DFT-r2SCAN run on Mg4Pd2Zn3 [P-3m1, No. 164] finished: EFG V_zz (Pd) = -3.63 ×10²¹ V/m², palladium electric field gradient (EFG) asymmetry parameter = 0.00, Pd NQCC (absolute value) = 57.9 MHz, highest zero-field quadrupole resonance frequency of the Pd nuclei = 17.4 MHz
DFT-HSE06 run on wurtz-stannite Cu2CdSiS4 finished: theoretical smallest direct gap = 2.39 eV, theoretical E_g (with SOC) = 2.38 eV [lab value: band gap 2.45 eV (orthorhombic)]
r2SCAN+rVV10 run on P3121 Se(10-10) on Pm-3m KMgF3(110) finished: ideal work of separation (W_sep) = 0.218 J/m2, shortest interfacial contact distance = 2.71 angstrom, dipole potential step across the interface = 0.00426 eV
DFT-r2SCAN run on SrSc2O2 [P4/mmm, No. 123] finished: volume per atom = 20.7 Å3/atom
r2SCAN+rVV10 and r2SCAN run on TbAgTe2 [P-42_1m, No. 113] finished: wavenumber ν̃ of the most intense IR line = 146 cm⁻¹, absolute infrared intensity of the most intense band = 295 km/mol, total integrated IR intensity = 755 km/mol, ω_LO,max = 172 cm⁻¹
the study of a defect in HSE06 (with r2SCAN+rVV10's lattice and size correction) run on ZrSnO3 [R-3, No. 148], F-for-O substitution (F_O) finished: defect acceptor ionization energy E_A − E_V calculated with HSE06 = 2.95 eV, deepest defect level from the nearest band edge (HSE06) = 0.86 eV, dopant donor level below the CBM (HSE06) = 0.86 eV
r2SCAN+rVV10 run on Tl3Dy3HfS8 [R-3m] finished: mean net atomic charge of Tl from Bader analysis = 0.65 e, mean net atomic charge of Dy from Bader analysis = 1.94 e, mean net atomic charge of Hf from Bader analysis = 2.26 e, mean net atomic charge of S from Bader analysis = -1.25 e
r2SCAN+U run on LiZn2Mn3O8 [C2/m] finished: Zn NQCC (absolute value) = 4.41 MHz, highest zero-field quadrupole resonance frequency of the Zn nuclei = 1.21 MHz
DFT-r2SCAN run on TaFeAl [Amm2] finished: volume per atom = 14.3 Å3/atom
DFT-r2SCAN run on Mo4Mn2Zn3C3 [C2/c, No. 15] finished: volume per atom = 12.7 Å3/atom
DFT-HSE06 run on AgAlSe2O8 [C2/m, No. 12] finished: theoretical direct gap E_g,dir = 3.991 eV
r2SCAN+U shifted to the HSE06 gap run on Fr2KVF6 [R-3m, No. 166] finished: energy at which direct absorption first reaches 10 per micrometre = 7.64 eV, α at 589 nm (direct transitions only) = 0.00 per μm, ideal solar cell efficiency for a 0.5 μm thick absorber with direct absorption only = 0.1 %
DFT-HSE06 run on Cs2Ag2ZrTe4 [C222, No. 21] finished: high-frequency dielectric constant = 5.48, RI = 2.34, refractive index anisotropy (Δn) = 0.142, reflectance in the transparent region below the gap = 0.161, α_e = 46.6 Å³ per formula unit
DFT-r2SCAN run on Ba8SrPd4 [C2/m, No. 12] finished: volume dependence of the magnetic moment, ∂ln m/∂ln V = -3.64, bulk modulus −V(∂P/∂V) = 15.4 GPa
r2SCAN + spin-orbit coupling run on PbTeO3 [P41], electrons finished: Seebeck coefficient at 900 K and a carrier concentration of 1e+18 cm⁻³ = -728 μV K⁻¹, Seebeck coefficient at 900 K and a carrier concentration of 1e+19 cm⁻³ = -529 μV K⁻¹, Seebeck coefficient at 900 K and a carrier concentration of 1e+20 cm⁻³ = -332 μV K⁻¹, Seebeck coefficient at 900 K and a carrier concentration of 1e+21 cm⁻³ = -145 μV K⁻¹
DFT-r2SCAN run on BaPt3(10-11) slab [R-3m, No. 166], Pt-terminated, with Pt and Ba beneath finished: WF = 4.30 eV
HSE06 + spin-orbit coupling run on rubidium dichromate [C2/c, No. 15], holes in the valence band (remark: The holes are so heavy that they may hop rather than move in bands, which the calculation assumes) finished: highest power factor normalised by the relaxation time at 300 K = 3.8 ×10¹⁰ W/(m K² s), highest power factor normalised by the relaxation time at 600 K = 3.9 ×10¹⁰ W/(m K² s), highest power factor normalised by the relaxation time at 900 K = 3.7 ×10¹⁰ W/(m K² s)
r2SCAN+rVV10 run on SrAgScTe3 [P2_1/m, No. 11] finished: average electron effective mass = 0.52 m₀
r2SCAN+rVV10 run on Cs6CdO4 [P6_3mc, No. 186] finished: nearest-neighbour Cd–O distance = 2.19 angstrom, nearest-neighbour Cs–O distance = 2.79 angstrom
r2SCAN+rVV10 run on KTaSe2 [P6_3/mmc, No. 194] (remark: with spin-orbit coupling) finished: E_hull (compound itself excluded from the hull) = 55 meV atom⁻¹
r2SCAN+rVV10 run on La2AsS [R-3m] finished: bulk modulus = 78 GPa
r2SCAN+rVV10 with HSE06 band edges run on Pnma ScAlO3(100) on F-43m CdS(110) finished: valence band lineup (ScAlO3 measured from CdS) = -1.90 eV, conduction band lineup (ScAlO3 measured from CdS) = 2.53 eV
DFT-r2SCAN run on Y8Ge5As [I-4, No. 82] finished: bulk modulus = 72 GPa
r2SCAN with HSE06 band edges run on Y(SeO3)F [P21/m], C on O's site, site 2e at 0.08 0.25 0.48 (remark: further charges may be stable) finished: zero-phonon line for electron capture in charge state +1 = 4.29 eV, lattice relaxation energy for electron capture by the +1 charge state = 1.13 eV, mean phonon energy of the q → q − 1 electron-capture transition with q = +1 = 58 meV, Huang–Rhys factor S (lower bound, electron capture, q = +1) = 19.5, classical ΔE_b for nonradiative electron capture at charge +1 = 2.21 eV, emission peak energy for radiative electron capture in charge state +1 = 3.16 eV